With GFN1-xTB (tight binding), we obtain for SnGe₂Si₂ [R3m] a volume of the conventional unit cell (hexagonal axes) of 747.4 Å³ and a number of atoms in the cell of 30.